Computed values

[r2SCAN+rVV10] Al2S3 (P3m1): conventional cell volume = 97.61 Å³, number of formula units Z = 1